MgCdSe2 (Cm, no. 8)
functional: HSE06
unit cell volume: 441.4 Å³
number of formula units Z: 4
volume per atom: 27.59 Å³

BaGd2ZnO5 (Pnma, no. 62)
functional: LDA
volume of the unit cell: 486.7 Å³
number of atoms in the cell: 36
volume per atom: 13.52 Å³